Computed values

InBr$_{3}$ (P6$_{3}$/m, hexagonal); PET-OMat-S (machine-learned potential) (remark: doubtful: it relaxed to a cell whose proportions differ from the given one's by over 8%); volume of the conventional unit cell 386.7 Å³; number of atoms in the cell 8
MgPt$_{5}$Zn$_{2}$ (I4/mmm, tetragonal); r²SCAN; cell volume 235.5 Å³; number of atoms in the cell 16; volume per atom 14.72 Å³
Ni$_{6}$Ge$_{2}$P (P-62m, hexagonal); LDA; unit-cell volume 99.16 Å³; number of formula units Z 1
In$_{2}$AlN$_{3}$ (P-3m1, trigonal); GGA-PBE; volume of the unit cell (6 atoms) 68.92 Å³; volume per atom 11.49 Å³
Ag4MgSnTe4 (Cm); HSEsol; unit cell volume (20 atoms) 525.6 Å³; volume per atom 26.28 Å³
SrRuO3 (Cmcm); GGA-PBE; volume of the unit cell (Z = 4) 247.6 Å³; volume per atom 12.38 Å³
K$_{7}$GaSbP (C2/m, monoclinic); r²SCAN; volume of the conventional unit cell (Z = 4) 2216 Å³
La$_{3}$Ti$_{4}$O$_{12}$ (Im-3, cubic); GGA-PBE; unit cell volume 482.6 Å³; number of formula units Z 2; volume per atom 12.70 Å³
Y$_{5}$AsSe$_{4}$ (Immm, orthorhombic); r²SCAN; unit-cell volume 480.8 Å³; number of atoms in the cell 20; volume per atom 24.04 Å³
MgCrO$_{4}$ (Cmcm, orthorhombic); vdW-DF-cx; conventional cell volume (Z = 4) 294.8 Å³
Sc5Al2N7 (C2/m); PET-OMAD-S (machine-learned potential); cell volume (28 atoms) 290.6 Å³
1T-TiS2 (P-3m1); vdW-DF2; volume of the conventional unit cell (3 atoms) 63.61 Å³; volume per atom 21.20 Å³
AgIn$_{5}$ (P4/mmm, tetragonal); GGA-PBEsol; conventional cell volume (6 atoms) 141.9 Å³; volume per atom 23.65 Å³
Nb$_{5}$Te$_{8}$ (C2/m, monoclinic); r2SCAN+rVV10; unit cell volume 665.3 Å³; number of atoms in the cell 26
W$_{2}$Te$_{3}$O$_{15}$ (P2/c, monoclinic); r²SCAN; unit cell volume (Z = 4) 958.4 Å³; volume per atom 11.98 Å³
LiLaCdP$_{2}$ (Pmmm, orthorhombic); r²SCAN; unit cell volume 100.2 Å³; number of atoms in the cell 5